Simulation summary

ILaN$_{2}$Pu in P2$_{1}$/m | r2SCAN | unit-cell volume: 244.3 Å³ | number of atoms in the cell: 10
N$_{3}$NbPb$_{2}$ in C2/c | PET-MAD-S 1.6 (machine-learned potential) | volume of the unit cell (Z = 8): 880.5 Å³
IrPY in P$\bar{6}$m2 | PET-OMat-S (machine-learned potential) | unit cell volume (Z = 1): 56.98 Å³
MgO$_{3}$S in Pnma | r2SCAN | volume of the conventional unit cell (Z = 4): 216.0 Å³ | volume per atom: 10.80 Å³
CSTiZr in R3m | PET-MAD-S 1.6 (machine-learned potential) | unit-cell volume (hexagonal axes): 169.7 Å³ | number of formula units Z: 3
GeO$_{6}$Si$_{2}$ in C222 | PBE | volume of the conventional unit cell (18 atoms): 267.6 Å³ | volume per atom: 14.87 Å³
BaTe$_{2}$Y in P4/mmm | MACE-MPA-0 (machine-learned potential) | unit cell volume: 145.2 Å³ | number of formula units Z: 1
WO2 in Fm-3m | PBEsol | unit cell volume: 116.5 Å³ | number of atoms in the cell: 12 | volume per atom: 9.708 Å³
O3-NaRhO2 in R-3m | r2SCAN | unit cell volume (hexagonal axes): 128.8 Å³ | number of formula units Z: 3
Ta2Si in I4/mcm | LDA | unit cell volume: 185.9 Å³ | number of atoms in the cell: 12
C$_{4}$SiTi$_{3}$ in P$\bar{6}$m2 | rev-vdW-DF2 | unit cell volume (8 atoms): 91.00 Å³
AuCu$_{2}$Sb$_{8}$Y$_{4}$ in I$\bar{4}$2m | r2SCAN | cell volume V (30 atoms): 734.7 Å³
Al$_{4}$Ni$_{2}$ZnZr in I4/mmm | r2SCAN | cell volume (Z = 2): 230.7 Å³
AlN$_{2}$Sc in P$\bar{4}$m2 | SCAN | unit cell volume: 49.38 Å³ | number of formula units Z: 1 | volume per atom: 12.35 Å³
ZrTiN in Cmmm | r2SCAN | unit cell volume (12 atoms): 170.2 Å³ | volume per atom: 14.18 Å³
SrMg2N2 in P-3m1 | mBEEF | unit cell volume (5 atoms): 71.58 Å³
CuDyGe in P6$_{3}$mc | revPBE | volume of the unit cell (Z = 2): 117.2 Å³
NbRh$_{5}$Sc$_{2}$ in Pbam | r2SCAN | unit cell volume (16 atoms): 249.6 Å³ | volume per atom: 15.60 Å³
Mn5Si3-type Si$_{3}$Zr$_{5}$ | revPBE | conventional cell volume: 313.1 Å³ | number of formula units Z: 2
CdSeTe$_{5}$Zn$_{5}$ in P3m1 | Stillinger-Weber (force field) | unit cell volume: 338.6 Å³ | number of formula units Z: 1
AuHf$_{2}$ in I4/mmm | PET-OMat-S (machine-learned potential) | unit cell volume (6 atoms): 123.3 Å³ | volume per atom: 20.55 Å³
1T-PdSe$_{2}$ in P$\bar{3}$m1 | rVV10 | unit cell volume: 63.17 Å³ | number of formula units Z: 1
AlSiTe$_{4}$Tl in P2 | HSEsol | volume of the unit cell: 236.0 Å³ | number of atoms in the cell: 7
CuW$_{2}$ in P6$_{3}$/mmc | r2SCAN | unit cell volume: 86.74 Å³ | number of atoms in the cell: 6 | volume per atom: 14.46 Å³